Simulation summary

Within r2SCAN, GaAsO4 (gallium(III) arsenate) (space group No. 20) (remark: signs depend on the cell's orientation) is found to have a piezoelectric modulus d14 of -5.7 pC/N, a piezoelectric modulus d25 of -5.1 pC/N and a piezoelectric modulus d36 of -1.7 pC/N. Ga2TeS2 (space group No. 109) was studied in r2SCAN+rVV10 and r2SCAN (remark: signs depend on the cell's orientation), where its piezoelectric modulus d15 equals -1.0 pC/N, its piezoelectric modulus d31 equals -1.7 pC/N and its piezoelectric modulus d33 equals 2.6 pC/N.